Computed values

compound & space group & system & functional & result \\
\hline
ZnMo2O7 & P2_1 & Cl replacing O (ClO), site at 0.25 0.79 0.41, multiplicity 2, Wyckoff letter a & r²SCAN with HSE06 band edges & zero phonon line (hole capture at charge 0) 3.37 eV; relaxation energy (hole capture at charge 0) 0.88 eV; mean phonon energy (hole capture at charge 0) 82 meV; classical barrier to nonradiative capture (hole capture at charge 0) 1.76 eV; emission peak if radiative (hole capture at charge 0) 2.49 eV; emission width at 300 K (hole capture at charge 0) 0.66 eV \\
10H-ZnS & - & vacant S site (VS), site at 0 0 0.28, multiplicity 2, Wyckoff letter a & r²SCAN with HSE06 band edges & zero phonon line (hole capture at charge +1) 2.01 eV; relaxation energy (hole capture at charge +1) 1.07 eV; mean phonon energy (hole capture at charge +1) 19 meV; lower bound on the Huang Rhys factor (hole capture at charge +1) 56.4; classical barrier to nonradiative capture (hole capture at charge +1) 0.21 eV; emission peak if radiative (hole capture at charge +1) 0.94 eV \\